1. K₂Cu₃RuF₁₂ (#166): r2SCAN+U Ru magnetic moment 1.19 μB
2. CrPSe (#198): r²SCAN Cr magnetic moment 2.85 μB, P magnetic moment -0.13 μB, Se magnetic moment -0.05 μB
3. TiNb₁₄Cr (#65): r²SCAN Ti magnetic moment -0.72 μB, Cr magnetic moment 2.73 μB
4. RbRu(NH₃)₆(ClO₄)₂Cl₂ (#148): r2SCAN+rVV10 Ru magnetic moment 0.71 μB
5. BaZn₃F₉ (#191): r²SCAN Zn magnetic moment 0.09 μB
6. Ac₂MgVO₆ (#148): r2SCAN+U V magnetic moment 0.80 μB
7. MnFe₅Al₆ (#65): r²SCAN Mn magnetic moment 3.03 μB
8. D03 Fe₃Co: r²SCAN Co magnetic moment 1.95 μB
9. (NH₄)₂VOF₄ (#33): r2SCAN+U+rVV10 V magnetic moment 0.73 μB, O magnetic moment -0.11 μB
10. Cs₃KCd₂F₉ (#164): r²SCAN Cd magnetic moment 0.11 μB
11. Sr2PuHfN4 (P2/m): r²SCAN Pu magnetic moment 3.68 μB
12. SrIn₂CrBr₆ (#2): r2SCAN+U+rVV10 Cr magnetic moment 3.56 μB